First-principles data

[DFT-r2SCAN] AuCd (I213): cell volume V = 302.2 Å³, number of atoms in the cell = 16
[DFT-r2SCAN] ScMn6GaSn5 (P6mm): cell volume V = 242.6 Å³, number of atoms in the cell = 13
[DFT-HSE06] PbBeZn2Te4 (P3m1): cell volume V = 245.9 Å³, number of formula units Z = 1
[DFT-r2SCAN] CuV2O4 (Fd-3m): cell volume V (Z = 8) = 576.2 Å³, volume per atom = 10.29 Å³
[N12] strontium arsenide (P-3m1): cell volume V (Z = 1) = 157.9 Å³, volume per atom = 31.59 Å³
[DFT-r2SCAN] ordered Ga0.5Al0.5As (Pmm2): cell volume V (12 atoms) = 273.9 Å³
[r2SCAN+rVV10] LuHfNbO6 (P-1): cell volume V (18 atoms) = 214.6 Å³
[DFT-PBE] CrTiCN (Cm): cell volume V (8 atoms) = 74.42 Å³, volume per atom = 9.302 Å³